Simulation summary

| crystal | space group | case | method | remark | result |
|---|---|---|---|---|---|
| GeTeSe | #12 | - | r2SCAN+rVV10 | elastically unstable | C11 49.7 GPa; C12 23.9 GPa; C13 8.6 GPa; C22 41.8 GPa; C23 7.2 GPa; C33 44.9 GPa |
| Hf3ZrCN3 | #221 | -0.8% biaxial strain in the (110) plane | r²SCAN | - | lowest Γ-point phonon frequency excluding acoustic modes (imaginary reported as negative) 152.0 cm-1 |
| InGeS | #164 | - | r2SCAN+rVV10 | - | bulk elastic modulus 39 GPa |
| Hf2Hg | I4/mmm | - | r²SCAN | - | Re(ε) at 633 nm 8.6; ε2 at 633 nm 20 |